Calculated properties

formula & space group & case & method & percentage of total facet area from the dominant form in the equilibrium morphology [%] & flatness of the minimum-surface-energy crystal shape & fractional {60−1} facet area of the equilibrium crystal shape (ECS) [%] \\
\hline
AgAl$_{4}$O$_{7}$ & C2/m, monoclinic & face: (6 0 -1) & r²SCAN & 67 & 3.38 & 0.00 \\